Bi3PS2 (Immm) | HSE06 | unit cell volume 298.4 Å³ | number of formula units Z 2
tetragonal Be2BaN2 (I4/mcm, tetragonal) | SCAN | cell volume V (20 atoms) 267.6 Å³ | volume per atom 13.38 Å³
LiScIr4O8 (F-43m) | MACE-MPA-0 (machine-learned potential) | conventional cell volume 659.5 Å³ | number of atoms in the cell 56
tetragonal NiRuSi4 (P4/mmm, tetragonal) | PBEsol | unit cell volume 83.22 Å³ | number of atoms in the cell 6
tetragonal TiRb2Cl4Br2 (I4/mmm, tetragonal) | PBEsol | volume of the unit cell (18 atoms) 514.2 Å³ | volume per atom 28.56 Å³
trigonal SnZnO (P3m1, trigonal) | r²SCAN+rVV10 | unit cell volume (Z = 26) 1313 Å³ | volume per atom 16.83 Å³
tetragonal GaAg2BaGe (I4mm, tetragonal) | LDA+U | unit cell volume (Z = 2) 215.7 Å³
orthorhombic Al2IrY (Cmcm, orthorhombic) | r²SCAN | cell volume V 305.0 Å³ | number of atoms in the cell 16
orthorhombic Ni2Y2Ge (Immm, orthorhombic) | PBEsol | cell volume (Z = 2) 176.8 Å³
orthorhombic InZnGdTe3 (Cmcm, orthorhombic) | r²SCAN+rVV10 | volume of the unit cell 748.6 Å³ | number of atoms in the cell 24 | volume per atom 31.19 Å³
monoclinic C6H20N2O8P2 (P2_1/c, monoclinic) | r²SCAN+rVV10 | volume of the conventional unit cell 603.4 Å³ | number of formula units Z 2 | volume per atom 7.940 Å³
tetragonal HgAg2SiTe4 (I-4, tetragonal) | r²SCAN+rVV10 | unit cell volume 496.6 Å³ | number of formula units Z 2
orthorhombic ZnMn6GeN2 (Pmmn, orthorhombic) | r²SCAN | unit cell volume 248.0 Å³ | number of atoms in the cell 20
cubic AlTe (Fm-3m, cubic) | HSE06 | cell volume V (8 atoms) 196.1 Å³
Ag4PbMg7Ga4Se16 (P1) | HSEsol | volume of the conventional unit cell 813.1 Å³ | number of formula units Z 1 | volume per atom 25.41 Å³
monoclinic TiO | r²SCAN+U | unit-cell volume (Z = 10) 222.6 Å³
anti-CdCl2-type Cs2O (R-3m) | SevenNet-l3i5+D3(BJ) (machine-learned potential) | cell volume V (hexagonal axes, Z = 3) 309.3 Å³
orthorhombic Nb3Na2RbO9 (Amm2, orthorhombic) | r²SCAN+rVV10 | unit cell volume 381.0 Å³ | number of formula units Z 2
tetragonal TlBr (P4_2/nmc, tetragonal) | r²SCAN+rVV10 | unit cell volume 543.5 Å³ | number of atoms in the cell 16
LiMgTaO4 (Cmcm) | HSE06 | conventional cell volume 325.6 Å³ | number of formula units Z 4 | volume per atom 11.63 Å³
rhombohedral GaInCdO4 (R3m, rhombohedral) | SevenNet-l3i5+D3(BJ) (machine-learned potential) | unit-cell volume (hexagonal axes) 274.7 Å³ | number of formula units Z 3
cubic perovskite TaLiO3 | PBE | volume of the unit cell 60.82 Å³ | number of atoms in the cell 5
InBN2 (P-4m2) | r²SCAN | unit cell volume (Z = 1) 39.89 Å³
rhombohedral Zn3TcSc2 (R-3m, rhombohedral) | r²SCAN | conventional cell volume (hexagonal axes) 295.4 Å³ | number of formula units Z 3